Computed values

Q: What does DFT-r2SCAN give for intermetallic BaCa2Ga2 [I4/mmm]?
A: The Fermi-level DOS projected onto Ba 5d orbitals (per eV per Ba atom) is 1.15, the Fermi-level DOS projected onto Ca 3d orbitals (per eV per Ca atom) is 0.49, the Fermi-level DOS projected onto Ga 4s orbitals (per eV per Ga atom) is 0.027 and the Fermi-level DOS projected onto Ga 4p orbitals (per eV per Ga atom) is 0.84.

Task: estimate the r2SCAN+rVV10 result for the barium bismuth arsenide BaBi2As2 [R-3m].
Answer: worst-axis ρ_0λ 148 ×10⁻¹⁶ Ω m²